Simulation summary

According to r2SCAN, the strontium magnesium germanide Sr3MgGe2 (Ibam) (evaluated at temperature T = 600 K) has an a-axis lattice thermal conductivity of 0.91 W/(m·K), a lattice thermal conductivity κl in the b direction of 0.86 W/(m·K) and a lattice thermal conductivity along [001] of 0.86 W/(m·K).
At the r2SCAN+U level, MnSO3 (R-3) (at 600 K) shows an a-axis lattice thermal conductivity of 1.4 W/(m·K), a lattice thermal conductivity κl in the b direction of 1.4 W/(m·K) and a lattice thermal conductivity along [001] of 1.6 W/(m·K).
According to r2SCAN, the barium phosphide BaP8 (P-1) (evaluated at temperature T = 300 K) has an a-axis lattice thermal conductivity of 3.0 W/(m·K), a lattice thermal conductivity κl in the b direction of 3.2 W/(m·K) and a lattice thermal conductivity along [001] of 3.7 W/(m·K).
At the r2SCAN level, stannite-type Cu2MnSnS4 (evaluated at temperature T = 300 K) shows an a-axis lattice thermal conductivity of 6.8 W/(m·K), a lattice thermal conductivity κl in the b direction of 6.8 W/(m·K) and a lattice thermal conductivity along [001] of 6.5 W/(m·K).